PET-OMat-S (machine-learned potential) gives NbCo₅PtAl (Amm2) a volume of the unit cell of 200.0 Å³, a number of formula units Z of 2 and a volume per atom of 12.50 Å³.